Calculated properties

compound, space group, system, theory, remark, result, lab value
Fe4B, P-421c, -, r²SCAN, -, shear modulus 73 GPa; E-modulus 193 GPa, "Fe4B (amorphous): shear modulus = 64.9 GPa (293 K), Young's modulus = 166 GPa (298 K, metallic glass)"
C8H4N2S2, P21/c, -, rVV10, -, calculated energy gap 2.76 eV, -
CaNi3(CO3)4, R32, -, r2SCAN+U and HSE06, -, high-frequency relative permittivity 3.09; ionic dielectric constant 5.69; refractive index n 1.76; birefringence δ 0.209; sub-bandgap reflectance 0.076; optical polarizability 19.6 Å³ per formula unit, -
AsTe(110) surface, Fm-3m, "AsTe-terminated, with AsTe beneath", r2SCAN+rVV10, -, "surface relaxation Δz of the outer As atoms (relative to the slab center, outward positive) -0.13 Å; surface relaxation Δz of the outer Te atoms (relative to the slab center, outward positive) -0.08 Å", -
In15Bi4Sb, P4/mmm, -, r2SCAN+rVV10, -, In 5s orbital occupancy per atom 1.4; barycentre of the filled part of the In 5s band referenced to the Fermi energy -4.37 eV; In 5p orbital occupancy per atom 1.6; Bi 6s orbital occupancy per atom 1.8; barycentre of the filled part of the Bi 6s band referenced to the Fermi energy -10.60 eV; Bi 6p orbital occupancy per atom 3.0, -
Y2Pd3AgGe4, P-4m2, -, r²SCAN, -, density of electronic states at εF 0.38 per eV per atom, -
half-Heusler TbNiSb, -, hole-type charge carriers, HSE, -, maximum power factor per unit relaxation time (PF/τ) at 300 K 8.9 ×10¹⁰ W/(m K² s); maximum power factor per unit relaxation time (PF/τ) at 600 K 23 ×10¹⁰ W/(m K² s); maximum power factor per unit relaxation time (PF/τ) at 900 K 41 ×10¹⁰ W/(m K² s), -
Bi14Mo5O36, C2, -, r²SCAN, signs depend on the cell's orientation, piezoelectric modulus e14 0.32 C/m²; piezoelectric modulus e16 0.19 C/m²; piezoelectric modulus e21 0.68 C/m²; piezoelectric modulus e22 0.93 C/m²; piezoelectric modulus e23 0.35 C/m²; piezoelectric modulus e25 -0.04 C/m², -